Computed values

| formula | space group | system | method | remark | result |
|---|---|---|---|---|---|
| CaCu<sub>4</sub>As<sub>2</sub> | No. 166 | conduction-band electrons | HSE06+SOC | - | maximum power factor divided by relaxation time at 300 K 2.6 ×10¹⁰ W/(m K² s); maximum power factor divided by relaxation time at 600 K 7.7 ×10¹⁰ W/(m K² s); maximum power factor divided by relaxation time at 900 K 12 ×10¹⁰ W/(m K² s) |
| Zr(H2PO4)(PO4)·2H2O | P21 | holes | r2SCAN+SOC | The holes are so heavy that they may hop rather than move in bands, which the calculation assumes | maximum power factor divided by relaxation time at 300 K 8.5 ×10¹⁰ W/(m K² s); maximum power factor divided by relaxation time at 600 K 17 ×10¹⁰ W/(m K² s); maximum power factor divided by relaxation time at 900 K 20 ×10¹⁰ W/(m K² s) |
| NbSbO<sub>4</sub> | No. 33 | conduction-band electrons | r2SCAN+SOC | - | maximum power factor divided by relaxation time at 300 K 13 ×10¹⁰ W/(m K² s); maximum power factor divided by relaxation time at 600 K 18 ×10¹⁰ W/(m K² s); maximum power factor divided by relaxation time at 900 K 20 ×10¹⁰ W/(m K² s) |
| BaGaTaO<sub>5</sub> | No. 15 | conduction-band electrons | r2SCAN+SOC | - | peak relaxation-time-normalized power factor at 300 K with S at least 100 μV K⁻¹ in absolute value 3.8 ×10¹⁰ W/(m K² s) |
| Na<sub>2</sub>AgSb | No. 63 | free holes | HSE06+SOC | - | maximum power factor divided by relaxation time at 300 K 22 ×10¹⁰ W/(m K² s); maximum power factor divided by relaxation time at 600 K 57 ×10¹⁰ W/(m K² s); maximum power factor divided by relaxation time at 900 K 86 ×10¹⁰ W/(m K² s) |
| CuAlGeTe<sub>4</sub> | No. 82 | conduction-band electrons | HSE06+SOC | - | maximum power factor divided by relaxation time at 300 K 3.7 ×10¹⁰ W/(m K² s); maximum power factor divided by relaxation time at 600 K 14 ×10¹⁰ W/(m K² s); maximum power factor divided by relaxation time at 900 K 25 ×10¹⁰ W/(m K² s) |
| PrRhC2 | Amm2 | electrons | r2SCAN+SOC | The undoped crystal's own electrons and holes change the coefficient by 10 μV/K or more up to 10²¹ per cm³ at 300 K, up to 10²¹ at 600 K and up to 10²¹ at 900 K, and the second set's often at heavier doping and lower temperature too. Those values hang on the overlap, and on giving electrons and holes the same relaxation time. r2SCAN can close a real gap | maximum power factor divided by relaxation time at 300 K 0.66 ×10¹⁰ W/(m K² s); maximum power factor divided by relaxation time at 600 K 3.1 ×10¹⁰ W/(m K² s); maximum power factor divided by relaxation time at 900 K 6.4 ×10¹⁰ W/(m K² s) |
| Sc<sub>2</sub>SeS<sub>2</sub> | No. 71 | conduction-band electrons | r2SCAN+SOC | - | peak relaxation-time-normalized power factor at 300 K with S at least 100 μV K⁻¹ in absolute value 16 ×10¹⁰ W/(m K² s) |
| CsAuS | No. 63 | free holes | r2SCAN+SOC | - | maximum power factor divided by relaxation time at 300 K 6.1 ×10¹⁰ W/(m K² s); maximum power factor divided by relaxation time at 600 K 18 ×10¹⁰ W/(m K² s); maximum power factor divided by relaxation time at 900 K 29 ×10¹⁰ W/(m K² s) |
| Bi2Te3-type indium(III) telluride | - | conduction-band electrons | HSE06+SOC | - | maximum power factor divided by relaxation time at 900 K 2.5 ×10¹⁰ W/(m K² s) |
| MgCu<sub>4</sub>Sn | No. 216 | free holes | r2SCAN+SOC | The undoped crystal's own electrons and holes change the coefficient by 10 μV/K or more up to 10²¹ per cm³ at 300 K, up to 10²¹ at 600 K and up to 10²¹ at 900 K, and the second set's often at heavier doping and lower temperature too. Those values hang on the overlap, and on giving electrons and holes the same relaxation time. r2SCAN can close a real gap. HSE06 gives these bands no gap | maximum power factor divided by relaxation time at 300 K 2.3 ×10¹⁰ W/(m K² s); maximum power factor divided by relaxation time at 600 K 9.9 ×10¹⁰ W/(m K² s); maximum power factor divided by relaxation time at 900 K 22 ×10¹⁰ W/(m K² s) |
| AgZn<sub>2</sub>InS<sub>4</sub> | No. 121 | free holes | HSE06+SOC | - | maximum power factor divided by relaxation time at 300 K 16 ×10¹⁰ W/(m K² s); maximum power factor divided by relaxation time at 600 K 49 ×10¹⁰ W/(m K² s); maximum power factor divided by relaxation time at 900 K 76 ×10¹⁰ W/(m K² s) |
| sodium hexafluorophosphate | No. 225 | conduction-band electrons | r2SCAN+SOC | - | maximum power factor divided by relaxation time at 300 K 3.4 ×10¹⁰ W/(m K² s); maximum power factor divided by relaxation time at 600 K 9.5 ×10¹⁰ W/(m K² s); maximum power factor divided by relaxation time at 900 K 17 ×10¹⁰ W/(m K² s) |
| HoBi2O4Cl | P4/mmm | holes | HSE06 | - | peak relaxation-time-normalized power factor at 300 K with S at least 100 μV K⁻¹ in absolute value 9.8 ×10¹⁰ W/(m K² s) |
| FeOCl-type titanium nitride bromide | - | free holes | r2SCAN+SOC | The undoped crystal's own electrons and holes change the coefficient by 10 μV/K or more up to 10¹⁸ per cm³ at 900 K, and the second set's often at heavier doping and lower temperature too. Those values hang on the gap, and on giving electrons and holes the same relaxation time. r2SCAN usually makes a gap too narrow. HSE06 gives these bands a gap of 1.61 eV | maximum power factor divided by relaxation time at 300 K 6.8 ×10¹⁰ W/(m K² s); maximum power factor divided by relaxation time at 600 K 14 ×10¹⁰ W/(m K² s); maximum power factor divided by relaxation time at 900 K 23 ×10¹⁰ W/(m K² s) |
| ordered Cd<sub>0.8</sub>Zn<sub>0.2</sub>Se | No. 160 | free holes | r2SCAN+SOC | The undoped crystal's own electrons and holes change the coefficient by 10 μV/K or more up to 10¹⁸ per cm³ at 900 K, and the second set's often at heavier doping and lower temperature too. Those values hang on the gap, and on giving electrons and holes the same relaxation time. r2SCAN usually makes a gap too narrow. HSE06 gives these bands a gap of 1.45 eV | peak relaxation-time-normalized power factor at 300 K with S at least 100 μV K⁻¹ in absolute value 4.1 ×10¹⁰ W/(m K² s); peak relaxation-time-normalized power factor at 600 K with S at least 100 μV K⁻¹ in absolute value 17 ×10¹⁰ W/(m K² s) |